Within r2SCAN, the inner-shell 3d electrons of Mo atoms in 3R-molybdenum ditelluride (reference: molybdenum, in space group 229) is found to have a core-level-to-VBM binding energy difference of 227.65 eV, a XPS chemical shift of -0.25 eV, a core-level shift in the initial-state approximation of -0.19 eV and a final-state relaxation component of ΔBE of -0.06 eV.